Computed values

With r²SCAN, we obtain for Al3Zn4AuLa2 in P-4m2, #115 a La 5d orbital occupancy per atom of 2.5, an occupied La 5d band center relative to the Fermi level of -2.02 eV, a La 4f orbital occupancy per atom of 0.1, an occupied La 4f band center relative to the Fermi level of -1.54 eV, an Au 5d orbital occupancy per atom of 9.6 and an occupied Au 5d band center relative to the Fermi level of -4.75 eV.
With r²SCAN, we obtain for Ta4AlSiC2 in P-6m2 a Ta 5d orbital occupancy per atom of 4.0, an occupied Ta 5d band center relative to the Fermi level of -3.70 eV, an Al 3p orbital occupancy per atom of 2.2, an occupied Al 3p band center relative to the Fermi level of -3.42 eV, a Si 3p orbital occupancy per atom of 2.8 and an occupied Si 3p band center relative to the Fermi level of -3.86 eV.
With r²SCAN+U, we obtain for MoBaF5 in C2/c, #15 a Ba 5p orbital occupancy per atom of 5.9, a band center ε_5p − E_VBM of occupied Ba states of -11.21 eV, a Mo 4d orbital occupancy per atom of 3.8, a band center ε_4d − E_VBM of occupied Mo states of -2.53 eV, a F 2p orbital occupancy per atom of 5.7 and a band center ε_2p − E_VBM of occupied F states of -4.26 eV.
Calculations on HfYLa2P4 in P2/m, #10 with r²SCAN yield a La 5d orbital occupancy per atom of 2.1, a La 4f orbital occupancy per atom of 0.2, an occupied La 4f band center relative to the Fermi level of -2.13 eV, an Y 4d orbital occupancy per atom of 2.0, a Hf 5d orbital occupancy per atom of 2.7 and a P 3p orbital occupancy per atom of 3.9.
With r²SCAN+rVV10, we obtain for TlAcTe2 in R-3m a Te 5s orbital occupancy per atom of 1.7, a band center ε_5s − E_VBM of occupied Te states of -10.33 eV, a Te 5p orbital occupancy per atom of 4.5 and a band center ε_5p − E_VBM of occupied Te states of -1.88 eV.
With r²SCAN, we obtain for Zn2Ru2CaB in P4/mmm, #123 a Ru 4d orbital occupancy per atom of 7.7, an occupied Ru 4d band center relative to the Fermi level of -2.12 eV, a Zn 3d orbital occupancy per atom of 10, an occupied Zn 3d band center relative to the Fermi level of -6.99 eV, a B 2p orbital occupancy per atom of 2.5 and an occupied B 2p band center relative to the Fermi level of -3.21 eV.
Calculations on ZnZrSc2 in Imm2, #44 with r²SCAN yield a Sc 3d orbital occupancy per atom of 1.9, an occupied Sc 3d band center relative to the Fermi level of -1.20 eV, a Zr 4d orbital occupancy per atom of 3.4, an occupied Zr 4d band center relative to the Fermi level of -1.23 eV, a Zn 3d orbital occupancy per atom of 9.9 and an occupied Zn 3d band center relative to the Fermi level of -7.22 eV.
Calculations on InRhMg2Ba in P4/mmm, #123 with r²SCAN yield a Ba 5p orbital occupancy per atom of 6.0, an occupied Ba 5p band center relative to the Fermi level of -14.20 eV, a Rh 4d orbital occupancy per atom of 8.8, an occupied Rh 4d band center relative to the Fermi level of -2.36 eV, an In 5s orbital occupancy per atom of 1.5 and an occupied In 5s band center relative to the Fermi level of -5.44 eV.
With r²SCAN+U, we obtain for Co7Sb2O12 in C2, #5 an O 2p orbital occupancy per atom of 5.2 and a band center ε_2p − E_VBM of occupied O states of -4.25 eV.
Calculations on Ga2Pt2YLa in P-3m1, #164 with r²SCAN yield a La 5d orbital occupancy per atom of 2.0, an occupied La 5d band center relative to the Fermi level of -2.55 eV, a La 4f orbital occupancy per atom of 0.2, an occupied La 4f band center relative to the Fermi level of -1.78 eV, an Y 4d orbital occupancy per atom of 2.0 and an occupied Y 4d band center relative to the Fermi level of -2.93 eV.
With r²SCAN+rVV10, we obtain for C8H8N2O2S4Zn in P-1, #2 a C 2p orbital occupancy per atom of 2.7, a band center ε_2p − E_VBM of occupied C states of -5.35 eV, an O 2p orbital occupancy per atom of 4.7, a band center ε_2p − E_VBM of occupied O states of -3.77 eV, a S 3p orbital occupancy per atom of 4.1 and a band center ε_3p − E_VBM of occupied S states of -3.34 eV.
With r²SCAN, we obtain for LaYRhZn in F-43m a La 5d orbital occupancy per atom of 2.6, an occupied La 5d band center relative to the Fermi level of -2.09 eV, a La 4f orbital occupancy per atom of 0.2, an occupied La 4f band center relative to the Fermi level of -1.64 eV, an Y 4d orbital occupancy per atom of 2.1 and an occupied Y 4d band center relative to the Fermi level of -2.09 eV.
With r²SCAN+U+rVV10, we obtain for Fe2BaTlBr8 in P1, #1 a Tl 6s orbital occupancy per atom of 2.0, a band center ε_6s − E_VBM of occupied Tl states of -3.63 eV, a Tl 6p orbital occupancy per atom of 0.8, a Ba 5p orbital occupancy per atom of 6.0, a band center ε_5p − E_VBM of occupied Ba states of -12.31 eV and a Fe 3d orbital occupancy per atom of 6.1.
With r²SCAN, we obtain for SnGe3O8 in Immm, #71 a Ge 4p orbital occupancy per atom of 1.0, a band center ε_4p − E_VBM of occupied Ge states of -5.06 eV, an O 2p orbital occupancy per atom of 5.0 and a band center ε_2p − E_VBM of occupied O states of -3.13 eV.
Calculations on C14H19NO5 in P-1, #2 with r²SCAN+rVV10 yield a C 2p orbital occupancy per atom of 2.7, a band center ε_2p − E_VBM of occupied C states of -4.55 eV, a H 1s orbital occupancy per atom of 0.7, a band center ε_1s − E_VBM of occupied H states of -4.86 eV, an O 2p orbital occupancy per atom of 4.5 and a band center ε_2p − E_VBM of occupied O states of -3.43 eV.
Calculations on AlIn4Ti5 in P4/mmm, #123 with r²SCAN yield an Al 3p orbital occupancy per atom of 2.4 and an occupied Al 3p band center relative to the Fermi level of -2.87 eV.
With r²SCAN, we obtain for Al2La3Si2 in C2/m, #12 a La 5d orbital occupancy per atom of 2.2, an occupied La 5d band center relative to the Fermi level of -1.99 eV, a La 4f orbital occupancy per atom of 0.1, an occupied La 4f band center relative to the Fermi level of -1.54 eV, an Al 3p orbital occupancy per atom of 2.1 and an occupied Al 3p band center relative to the Fermi level of -2.43 eV.
With r²SCAN, we obtain for Ag2Pd5Sb in I4/mmm, #139 a Sb 5p orbital occupancy per atom of 3.1 and an occupied Sb 5p band center relative to the Fermi level of -4.96 eV.
Calculations on Cr2ZnTe4 in Fd-3m, #227 with r²SCAN+rVV10 yield a Te 5p orbital occupancy per atom of 4.6 and an occupied Te 5p band center relative to the Fermi level of -3.08 eV.
Calculations on Ga2CuPtY in P4/nmm, #129 with r²SCAN yield a Ga 4s orbital occupancy per atom of 1.2, an occupied Ga 4s band center relative to the Fermi level of -6.88 eV, a Ga 4p orbital occupancy per atom of 2.4 and an occupied Ga 4p band center relative to the Fermi level of -3.18 eV.
With r²SCAN+rVV10, we obtain for InPbSbBr6 in P-31c, #163 a Sb 5s orbital occupancy per atom of 2.0, a band center ε_5s − E_VBM of occupied Sb states of -8.62 eV, a Sb 5p orbital occupancy per atom of 2.1, a Br 4p orbital occupancy per atom of 5.3 and a band center ε_4p − E_VBM of occupied Br states of -3.04 eV.
Calculations on AuIr4La8 in R-3m, #166 with r²SCAN yield a La 5d orbital occupancy per atom of 2.0, an occupied La 5d band center relative to the Fermi level of -2.24 eV, a La 4f orbital occupancy per atom of 0.2, an occupied La 4f band center relative to the Fermi level of -2.38 eV, an Ir 5d orbital occupancy per atom of 8.0 and an occupied Ir 5d band center relative to the Fermi level of -2.74 eV.
Calculations on NpCsO4 in P4/mmm, #123 with r²SCAN yield an O 2p orbital occupancy per atom of 4.4 and a band center ε_2p − E_VBM of occupied O states of -2.51 eV.
With r²SCAN, we obtain for TlCaRhF6 in Imma a Tl 6s orbital occupancy per atom of 1.9, a band center ε_6s − E_VBM of occupied Tl states of -3.94 eV, a Tl 6p orbital occupancy per atom of 0.3, a band center ε_6p − E_VBM of occupied Tl states of -4.01 eV, a Rh 4d orbital occupancy per atom of 7.0 and a band center ε_4d − E_VBM of occupied Rh states of -2.03 eV.